Computed values

Crystal	Space group	Case	Functional	Remark	Result
triclinic C₁₄H₁₂ClN₃OS	#2	-	r²SCAN+rVV10	-	volume 10.0 Å³/atom
tetragonal CsBaBi	#129	-	r2SCAN	-	bulk modulus 12 GPa
Na5Ti2F13	C2/m	-	r²SCAN+SOC	-	valence spin splitting 0.00 meV; valence spin splitting coefficient α 0.00 eV Å; conduction spin splitting 0.00 meV; conduction spin splitting coefficient α 0.00 eV Å
orthorhombic Pt₅Cu₆Au	#65	-	r2SCAN	-	colour CIELAB (L*) 81; colour CIELAB (a*) 5; colour CIELAB (b*) 2; colour CIELAB (C*) 5
cubic NiPtCuIn	#216	-	r2SCAN	-	permittivity at 633 nm (ε1) -5.2; permittivity at 633 nm (ε2) 15
hexagonal GdRh₃B₂	#191	(112̄1) slab, top layer a half layer of Rh, then GdRh₂B₂	r2SCAN	-	outer atoms move out from slab middle (Rh) -0.34 Å
tetragonal Sc₂Ta₃TiFe₆	#107	-	r2SCAN	-	formation energy -0.06 eV/atom
monoclinic VTe2	C2/m	(20-1) surface, ending in 2 Te over Te	r²SCAN+rVV10	-	moment within spheres of topmost atoms (V) 1.71 μB
tetragonal Ca₂AgF₆	#136	-	r2SCAN	-	density 3.62 g/cm³
orthorhombic Rb₂CuCoF₆	#65	-	r²SCAN+U	-	energy above hull 15 meV/atom; density 4.83 g/cm³
Ca2RhO3	Immm	-	r2SCAN	-	unscreened plasma energy of free electrons 3.05 eV; least unscreened plasma energy over polarisations 0.11 eV; lowest plasmon 1.98 eV; interband onset 0.46 eV; width of clear window above plasmon 0.16 eV; sunlight absorbed by an opaque piece 66 %
C10H15N5O4	P21	-	r²SCAN+rVV10 shifted to the HSE06 gap	-	onset of direct absorption at 1 per μm 4.51 eV; calculated onset above band gap 0.24 eV; onset of direct absorption at 10 per μm 4.59 eV; direct absorption at 589 nm 0.00 per μm; efficiency of an ideal solar cell 0.5 μm thick by direct absorption 0.0 %
Y2Ni3IrSi4	P-4m2	-	r2SCAN	-	formation energy -0.95 eV/atom
monoclinic Na₂AcScTe₄	#10	-	r2SCAN	-	r2SCAN gap without the coupling 1.39 eV
monoclinic Sr₂HfCl₈	#12	-	r²SCAN+rVV10	-	field gradient Vzz (Sr) -3.84 ×10²¹ V/m²; field gradient's asymmetry (Sr) 0.61; quadrupole coupling size (Sr) 28.3 MHz; highest NQR line (Sr) 4.57 MHz; field gradient Vzz (Hf) -15.0 ×10²¹ V/m²; field gradient's asymmetry (Hf) 0.18
monoclinic Ca₂Si₅N₈	#9	-	r2SCAN	-	mean on site force constant (Ca) 117 N/m; mean on site force constant (Si) 577 N/m; mean on site force constant (N) 399 N/m
tetragonal CrSn₂	#139	-	PBEsol	-	lowest optical phonon at the zone centre (negative if imaginary) 137.9 cm⁻¹
tetragonal CaAl₂Se₄	#82	-	r2SCAN	-	lowest optical phonon at the zone centre (negative if imaginary) 76.53 cm⁻¹; mean electronic relative permittivity 5.005; long-wavelength refractive index (mean over directions) 2.237; birefringence (extraordinary less ordinary index) -0.066
LiTlNd2Mo4O16	C2/c	Pb on Tl's site	r²SCAN with HSE06 band edges	further charges may be stable; Its formation energy is below zero at every Fermi level, so either the crystal takes up this defect in bulk, or a competing phase that would limit it isn't listed	zero phonon line (hole capture at charge 0) 2.59 eV; relaxation energy (hole capture at charge 0) 0.92 eV; mean phonon energy (hole capture at charge 0) 79 meV; classical barrier to nonradiative capture (hole capture at charge 0) 0.76 eV; emission peak if radiative (hole capture at charge 0) 1.67 eV; emission width at 300 K (hole capture at charge 0) 0.67 eV
rock-salt GaTe	Fm-3m	-	HISS	-	density of states within about 0.2 eV of the Fermi level 0.368 states/eV per atom; mean Fermi velocity 12.16 10⁵ m/s
hexagonal Cr₄GaSnN₂	#187	-	r2SCAN	-	largest spin moment within a sphere 2.65 μB; best other order less best altermagnet -18 meV per magnetic atom
rhombohedral ordered In₁.₅Al₀.₅Se₃	#146	+0.75% biaxial strain in the (0001) plane	r2SCAN	-	lowest optical phonon at the zone centre (negative if imaginary) 54.06 cm⁻¹
triclinic Zr₅Mn₇	#2	-	r2SCAN	-	resistivity times mean free path along worst axis 38.0 ×10⁻¹⁶ Ω m²
tetragonal Ti₂NbZnN	#123	-	r2SCAN	-	electrons per atom (filled shells, N 2p) 4.1; band centre from the Fermi level (filled shells, N 2p) -5.81 eV